Simulation summary

icosahedral boron arsenide (B6As) | r2SCAN+rVV10 with the gap of HSE06, with independent particles | 633 nm k value of the film: 0.00 | index of refraction of the film at 633 nm: 2.77